First-principles data

ZnCd₂Al₂S₆ (space group P1, no. 1) by PET-MAD-S 1.6 (machine-learned potential) → unit cell volume (11 atoms) 254.5 Å³
HfZr₂N₃ (space group P3̄m1, no. 164) by DFT (PBEsol) → unit cell volume 69.89 Å³, number of atoms in the cell 6
SrZn₂O₃ (space group Immm, no. 71) by DFT (r2SCAN) → unit cell volume 147.6 Å³, number of atoms in the cell 12
NaY₂Se₃ (space group Immm, no. 71) by DFT (r2SCAN) → unit cell volume 292.8 Å³, number of formula units Z 2
Bi₄InSe₅S₂ (space group C2/m, no. 12) by r2SCAN+rVV10 → unit cell volume (Z = 2) 650.2 Å³
VReBr₆ (space group R3, no. 146) by r2SCAN+U+rVV10 → unit cell volume (hexagonal axes) 656.4 Å³, number of formula units Z 3
InGaPAs (space group Pmm2) by DFT (PBE) → unit cell volume (4 atoms) 100.1 Å³
CaBAs (space group C2/m) by DFT (r2SCAN) → unit cell volume (Z = 4) 258.2 Å³, volume per atom 21.51 Å³
Sc2Au8Ga (space group Immm) by DFT (r2SCAN) → unit cell volume 398.9 Å³, number of atoms in the cell 22
dhcp La (space group P6₃/mmc, no. 194) by r2SCANh → unit cell volume (4 atoms) 152.6 Å³
MnSc₂S₄ (space group Fd3̄m, no. 227) by DFT (r2SCAN) → unit cell volume 1193 Å³, number of atoms in the cell 56
CaTiN₂O₈ (space group P3̄, no. 147) by DFT (PBEsol) → unit cell volume 121.5 Å³, number of formula units Z 1
Sr₂ZnPbTe₄ (space group P2/m, no. 10) by DFT (PBEsol) → unit cell volume 258.4 Å³, number of formula units Z 1, volume per atom 32.30 Å³
α-quartz SiO₂ by rigid-ion Morse (force field) → unit cell volume (Z = 3) 114.1 Å³
ScHf₅C₆ (space group C2/m, no. 12) by DFT (r2SCAN) → unit cell volume 300.2 Å³, number of atoms in the cell 24
α-Ga₂O₃ (space group R3̄c, no. 167) by DFT (PBEsol) → unit cell volume (hexagonal axes) 291.8 Å³, number of atoms in the cell 30
MgFeC2O6 (space group R-3) by DFT (r2SCAN) → unit cell volume (hexagonal axes) 282.3 Å³, number of formula units Z 3
KLa₂Au₄ (space group I4/mmm, no. 139) by DFT (PBEsol) → unit cell volume 368.3 Å³, number of formula units Z 2, volume per atom 26.31 Å³
VMo (space group Pm3̄m, no. 221) by PBEsol+SOC → unit cell volume 28.02 Å³, number of atoms in the cell 2
YTeCl (space group Pmmn, no. 59) by r2SCAN+rVV10 → unit cell volume (6 atoms) 197.5 Å³
K₃Rh (space group Fm3̄m, no. 225) by r2SCANh → unit cell volume 511.0 Å³, number of formula units Z 4
NbSi₇C₈ (space group P3m1, no. 156) by revTPSS → unit cell volume (Z = 1) 172.9 Å³
Cd₅Se₂Te₃ (space group C2/m, no. 12) by PET-OMAD-S (machine-learned potential) → unit cell volume 504.1 Å³, number of formula units Z 2, volume per atom 25.20 Å³
La₅Si₂O₁₂ (space group C2/m, no. 12) by hybrid DFT (HSE06) → unit cell volume 541.7 Å³, number of atoms in the cell 38
Zr6Fe7 (space group R-3m) by PET-OMat-S (machine-learned potential) → unit cell volume (hexagonal axes) 617.6 Å³, number of formula units Z 3
YCr₂As₃ (space group P2₁/m, no. 11) by r2SCAN+rVV10 → unit cell volume 1379 Å³, number of formula units Z 12
ordered Hf₀.₅Ti₀.₅O₂ (space group I4₁md, no. 109) by PBE0 → unit cell volume 274.3 Å³, number of atoms in the cell 24
Y₂Pt₄ZnPb₃ (space group P4̄m2, no. 115) by DFT (PBEsol) → unit cell volume 212.2 Å³, number of formula units Z 1, volume per atom 21.22 Å³
ScB (space group R3̄m, no. 166) by DFT (r2SCAN) → unit cell volume (hexagonal axes) 165.5 Å³, number of atoms in the cell 12
NiTe (space group R3̄m, no. 166) by r2SCAN+rVV10 → unit cell volume (hexagonal axes, Z = 6) 251.9 Å³
ZnSiO3 (space group Pnma) by MACE-MPA-0 (machine-learned potential) → unit cell volume (Z = 4) 171.9 Å³
Li5Cu9S9 (space group P3m1) by DFT (PBEsol) → unit cell volume (23 atoms) 343.4 Å³